Computed values

crystal	symmetry	functional	result
TaNbCN	P-6, #174	r2SCAN meta-GGA	cell volume 141.9 Å³; number of atoms in the cell 12; volume per atom 11.83 Å³
GdVO4	P4/nbm, #125	HSE12s	cell volume (12 atoms) 143.5 Å³; volume per atom 11.96 Å³
NbW4Mo	P-1, #2	DFT (PBEsol)	cell volume 95.26 Å³; number of formula units Z 1
Zr3Ti3C4	P3m1, #156	DFT (PBEsol)	cell volume 137.4 Å³; number of formula units Z 1
Cs2Tl2Bi	Cmce, #64	DFT (PBE)	cell volume (40 atoms) 2149 Å³
Hg2GeSnBi4	I-4, #82	r²SCAN+SOC	cell volume (16 atoms) 595.2 Å³
bcc Ar	-	SevenNet-0+D3(BJ) (machine-learned potential)	cell volume 76.69 Å³; number of atoms in the cell 2
δ-HfN	-	r2SCAN meta-GGA	cell volume (Z = 4) 92.68 Å³; volume per atom 11.58 Å³
KAg2SbTe4	I-42m, #121	DFT (PBEsol)	cell volume (16 atoms) 558.5 Å³
Co7Ir	Fm-3m, #225	r2SCAN meta-GGA	cell volume 368.3 Å³; number of atoms in the cell 32; volume per atom 11.51 Å³
LaPtZn	P63/mmc	DFT (PBEsol)	cell volume 129.2 Å³; number of atoms in the cell 6
Zn2P2S6	C2/m, #12	rev-vdW-DF2	cell volume (Z = 2) 397.6 Å³; volume per atom 19.88 Å³
PtWSe3	P3, #143	r²SCAN+rVV10	cell volume (Z = 12) 1264 Å³
Y8Sc18GaN27	P3m1, #156	r²SCANh	cell volume 663.1 Å³; number of atoms in the cell 54; volume per atom 12.28 Å³
HfZrIr6Ge8	Cm, #8	PET-OMat-S (machine-learned potential)	cell volume 546.2 Å³; number of formula units Z 2; volume per atom 17.07 Å³
LaNiC2	Amm2, #38	r2SCAN meta-GGA	cell volume 111.3 Å³; number of atoms in the cell 8